According to r2SCAN+D4, a neutral Zn-on-Cd antisite (Zn_Cd) in ordered Cd0.25Zn0.75Te (space group P-4m2, #115) (32-atom cell, from the pure elements) has a formation energy E_f of -0.03 eV.
According to DFT (r2SCAN), a neutral vacancy on the Li sublattice (V_Li) in Cu2SmLiP2 (space group P-3m1, #164) (Li-rich) has a formation energy E_f of 1.01 eV.
At the PET-OMAD-S (machine-learned potential) level, a neutral Ge-on-Si antisite (Ge_Si) in ordered Sn0.25Si0.25Ge0.5 (space group P-4m2, #115) (32-atom cell, from the pure elements) shows a formation energy E_f of -0.08 eV.
At the PBEsol+D3(BJ) level, a neutral vacancy on the Ba sublattice (V_Ba) in Mg3CaBa2 (space group P4/mmm, #123) (24-atom cell, from the pure elements) (remark: doubtful: it includes the strain energy of another functional's geometry) shows a formation energy E_f of 2.00 eV.